Task: estimate the r2SCAN with spin–orbit coupling result for holes in the valence band of MgScO(BO3) (No. 62).
Answer: maximum S²σ/τ at 300 K 10 ×10¹⁰ W/(m K² s), maximum S²σ/τ at 600 K 14 ×10¹⁰ W/(m K² s) and maximum S²σ/τ at 900 K 14 ×10¹⁰ W/(m K² s)

Task: estimate the r2SCAN meta-GGA result for Ca2MgRu2 (No. 71).
Answer: number of 4d electrons per ruthenium atom in filled states 7.9 and centre of gravity of the occupied Ru 4d states with respect to the Fermi energy -1.87 eV

Q: What does r2SCAN meta-GGA give for Ca3ReH7 (No. 194)?
A: The shortest Re–H bond length is 1.78 Å and the shortest Ca–H bond length is 2.25 Å.

Task: estimate the PET-OMat-S (machine-learned potential) result for Cu2CdSnSe4 (copper cadmium tin selenide) (No. 25).
Answer: bulk modulus K 52 GPa

Q: What does r2SCAN meta-GGA give for V33Cr3B16As6 (No. 79)?
A: The average volume per atom is 10.9 Å^3/atom.

Q: What does HSE06 with spin–orbit coupling give for CuSiAsS (No. 160)?
A: The intrinsic conductivity per unit relaxation time (σ/τ) at T = 600 K is 0.00077 ×10¹⁸ per Ω m s and the intrinsic conductivity per unit relaxation time (σ/τ) at T = 900 K is 0.035 ×10¹⁸ per Ω m s.

Task: estimate the HSE06 hybrid DFT result for D019 MoRh3 (No. 194).
Answer: lowest ω_opt(Γ) (< 0 if imaginary) 112.6 cm⁻¹

Q: What does r2SCAN+rVV10 give for Rb3Zr2P5S18 (No. 9)?
A: The elastic constant C11 is 17.5 GPa, the elastic constant C12 is 15.6 GPa, the elastic constant C13 is 8.4 GPa, the elastic constant C22 is 18.6 GPa, the elastic constant C23 is 8.5 GPa and the elastic constant C33 is 39.9 GPa.

Task: estimate the r2SCAN meta-GGA result for kesterite CZGeSe (temp. 300 K).
Answer: frequency at which the normalised accumulated lattice thermal conductivity for 100 nm crystallites reaches 50% 47 cm⁻¹ and frequency at which the normalised accumulated lattice thermal conductivity for 100 nm crystallites reaches 90% 101 cm⁻¹

Q: What does r2SCAN meta-GGA give for Y2Au4In3 (No. 164)?
A: The imaginary part of the dielectric constant due to interband transitions at 0.5 eV is 99, the imaginary part of the dielectric constant due to interband transitions at 0.75 eV is 77, the imaginary part of the dielectric constant due to interband transitions at 1 eV is 61, the imaginary part of the dielectric constant due to interband transitions at 1.25 eV is 54, the imaginary part of the dielectric constant due to interband transitions at 1.5 eV is 35 and the imaginary part of the dielectric constant due to interband transitions at 2 eV is 17.

Task: estimate the r2SCAN meta-GGA result for SrTaF7 (No. 11).
Answer: 1D u_rms(Sr) at 298 K 0.094 Å, 1D u_rms(Ta) at 298 K 0.080 Å and 1D u_rms(F) at 298 K 0.128 Å

Q: What does HSE06 hybrid DFT give for CmZn3As3 (No. 148)?
A: The calculated VBM–CBM gap is 1.02 eV.

Q: What does r2SCAN meta-GGA give for Ag4Au3In (No. 12)?
A: The density of states at the Fermi level with spin-orbit coupling is 0.27 per eV per atom.

Task: estimate the r2SCAN with HSE06 band edges result for Sn vacancy in Cu2ZnSnSe3S (P1) (in the growth that favours it most) (remark: further charges may be stable).
Answer: formation energy in the +2 charge state with the Fermi level at the valence band maximum 2.54 eV, formation energy in the +1 charge state with the Fermi level at the valence band maximum 2.74 eV, formation energy in the 0 charge state with the Fermi level at the valence band maximum 3.35 eV, formation energy in the -1 charge state with the Fermi level at the valence band maximum 4.05 eV, formation energy in the -2 charge state with the Fermi level at the valence band maximum 4.51 eV and formation energy in the -3 charge state with the Fermi level at the valence band maximum 5.80 eV

Q: What does r2SCAN meta-GGA give for MgZnSi (No. 62)?
A: The elastic constant C11 is 142 GPa, the elastic constant C12 is 27.0 GPa, the elastic constant C13 is 47.4 GPa, the elastic constant C22 is 154 GPa, the elastic constant C23 is 59.9 GPa and the elastic constant C33 is 134 GPa.

Task: estimate the r2SCAN meta-GGA result for Pd4PtAg (Fddd).
Answer: average Bader volume of Pd 15.1 Å³, average Bader volume of Pt 17.2 Å³ and average Bader volume of Ag 14.5 Å³

Q: What does SOGGA give for In2Al5As4Sb3 (No. 160) (+1.5% [0001] uniaxial strain)?
A: The calculated VBM–CBM gap is 0.00 eV.

Task: estimate the r2SCAN+rVV10 result for Na3Sr3BiSb2 (P-62m).
Answer: me* (∥ ab) 0.36 m_e and me*[001] 0.12 m_e

Task: estimate the PET-OMAD-S+D3(BJ) (machine-learned potential) result for Sn2HfS2Se4 (No. 156) (remark: without LO-TO splitting).
Answer: ω_max(Γ) 321 cm⁻¹

Task: estimate the HSE06 hybrid DFT result for a Pb self-interstitial in PbUO4 (lead uranate) (No. 57).
Answer: transition level ε(4+/2+) measured from the VBM 0.76 eV and transition level ε(4+/2+) measured down from the CBM 2.38 eV

Task: estimate the r2SCAN meta-GGA result for V2NiCu (No. 6).
Answer: density ρ 7.70 g cm⁻³, E_hull (compound itself excluded from the hull) 35 meV atom⁻¹, E_coh per atom 4.57 eV atom⁻¹ and density of states at the Fermi level 0.73 per eV per atom

Q: What does LAK give for ScTi5 (No. 189) (lattice fixed to that of ScZr5)?
A: The calculated VBM–CBM gap is 0.00 eV.

Task: estimate the r2SCAN meta-GGA result for La on Zr's site next to Sr on Zr's site in monoclinic ZrO2 (P21/c) (remark: the host may rearrange around La_Zr–Sr_Zr(-1); the host may rearrange around Sr_Zr(0)).
Answer: binding energy of the complex ((La_Zr-Sr_Zr)⁻ from La_Zr⁻ + Sr_Zr⁰, energy cost of separating the pair) 0.76 eV

Q: What does r2SCAN+rVV10 give for Cu2InBS4 (No. 82)?
A: The magnetic moment is 0.00 μB per atom.